Computed values

rock-salt GaN (Fm-3m), -3% biaxial strain in the (111) plane / PET-OMat-S+D3(BJ) (machine-learned potential) / wavenumber of the lowest-lying optical phonon at the Brillouin zone centre (negative if imaginary) 286.9 1/cm
orthorhombic AgPS3 (Immm) / PET-OMAD-S (machine-learned potential) / wavenumber of the lowest-lying optical phonon at the Brillouin zone centre (negative if imaginary) -124.0 1/cm
orthorhombic BaSrCuAs2 (Cmc2_1) / r2SCAN (remark: doubtful: it relaxed to a cell whose proportions differ from the given one's by over 8%) / wavenumber of the lowest-lying optical phonon at the Brillouin zone centre (negative if imaginary) 43.13 1/cm
SiSn (P63mc), -1.5% biaxial strain in the (0001) plane / HSE06 / wavenumber of the lowest-lying optical phonon at the Brillouin zone centre (negative if imaginary) 38.08 1/cm
Nb2Ti2CN3 (Pm) / PBEsol / wavenumber of the lowest-lying optical phonon at the Brillouin zone centre (negative if imaginary) 188.7 1/cm / electron-phonon coupling strength λ 0.691 / electronic MFP λe (T = 300 K) 2.264 nm
tetragonal LiGaTe2 (I4/mcm) / BEEF-vdW / wavenumber of the lowest-lying optical phonon at the Brillouin zone centre (negative if imaginary) -204.9 1/cm
orthorhombic Sc2AgGa3 (Pmm2) / r2SCAN / wavenumber of the lowest-lying optical phonon at the Brillouin zone centre (negative if imaginary) 81.01 1/cm
monoclinic ordered In0.4Sc0.6N (C2/m), using the Y2Sc3N5 cell parameters / LC-ωPBE / wavenumber of the lowest-lying optical phonon at the Brillouin zone centre (negative if imaginary) 112.0 1/cm
orthorhombic TiRhPdCu (Pmmm) / PET-OMat-S (machine-learned potential) / wavenumber of the lowest-lying optical phonon at the Brillouin zone centre (negative if imaginary) 130.2 1/cm
monoclinic AuAg2 (C2/m), under biaxial strain of -2.25% in the (001) plane / CHGNet 0.3.0 (machine-learned potential) / wavenumber of the lowest-lying optical phonon at the Brillouin zone centre (negative if imaginary) 40.22 1/cm
rhombohedral CsLi2BiBr6 (R-3), under biaxial strain of +0.5% in the (10-10) plane / PBEsol / wavenumber of the lowest-lying optical phonon at the Brillouin zone centre (negative if imaginary) 30.60 1/cm / one-third of the trace of the high-frequency dielectric tensor 3.319 / long-wavelength refractive index n∞ averaged over polarisation directions 1.822
PdPtAgGa (I4/mmm) / SevenNet-0 (machine-learned potential) / wavenumber of the lowest-lying optical phonon at the Brillouin zone centre (negative if imaginary) 71.97 1/cm
trigonal BTe (P-3m1) / PBEsol+D3(BJ) / wavenumber of the lowest-lying optical phonon at the Brillouin zone centre (negative if imaginary) 92.14 1/cm
cubic TiV2Ru (F-43m), under an applied pressure of 9 GPa / PET-OMat-S (machine-learned potential) / wavenumber of the lowest-lying optical phonon at the Brillouin zone centre (negative if imaginary) 224.5 1/cm
trigonal ZrSe2O6 (P-3m1) / MACE-MPA-0+D3(BJ) (machine-learned potential) / wavenumber of the lowest-lying optical phonon at the Brillouin zone centre (negative if imaginary) -91.64 1/cm
rhombohedral Hf2TiS3Se3 (R3) / rVV10 / wavenumber of the lowest-lying optical phonon at the Brillouin zone centre (negative if imaginary) 54.10 1/cm
tetragonal KCuC2 (P4/mmm) / LDA+SOC / wavenumber of the lowest-lying optical phonon at the Brillouin zone centre (negative if imaginary) 62.22 1/cm
CaO2 (C2/c), +2% uniaxial strain along [010] / r2SCAN / wavenumber of the lowest-lying optical phonon at the Brillouin zone centre (negative if imaginary) 170.6 1/cm / one-third of the trace of the high-frequency dielectric tensor 3.195 / long-wavelength refractive index n∞ averaged over polarisation directions 1.788; vs experimental value: unstrained CaO2 (tetragonal, I4/mmm): refractive index 1.895 (at 589 nm)
tetragonal AgPF4 (P4/mmm) / PBEsol / wavenumber of the lowest-lying optical phonon at the Brillouin zone centre (negative if imaginary) -419.8 1/cm / one-third of the trace of the high-frequency dielectric tensor 4.303 / long-wavelength refractive index n∞ averaged over polarisation directions 2.074
trigonal RaSr2Se3 (P-3m1), under biaxial strain of -1% in the (11-20) plane / PBEsol / wavenumber of the lowest-lying optical phonon at the Brillouin zone centre (negative if imaginary) 59.30 1/cm / one-third of the trace of the high-frequency dielectric tensor 5.477 / long-wavelength refractive index n∞ averaged over polarisation directions 2.340
rhombohedral GeBiSe3 (R-3), using the SiBiSe3 cell parameters / rev-vdW-DF2 / wavenumber of the lowest-lying optical phonon at the Brillouin zone centre (negative if imaginary) 29.87 1/cm
Cs2MgI2Cl2 (I4/mmm), -2.25% uniaxial strain along [100] / PBEsol / wavenumber of the lowest-lying optical phonon at the Brillouin zone centre (negative if imaginary) 34.56 1/cm / one-third of the trace of the high-frequency dielectric tensor 3.302 / long-wavelength refractive index n∞ averaged over polarisation directions 1.817
monoclinic TaAl2F8 (C2/m) / rVV10 / wavenumber of the lowest-lying optical phonon at the Brillouin zone centre (negative if imaginary) -118.1 1/cm
rhombohedral K3AgC4N4 (R3c) / r2SCAN / wavenumber of the lowest-lying optical phonon at the Brillouin zone centre (negative if imaginary) 41.28 1/cm / one-third of the trace of the high-frequency dielectric tensor 2.399 / long-wavelength refractive index n∞ averaged over polarisation directions 1.549 / birefringence (ne − no) -0.010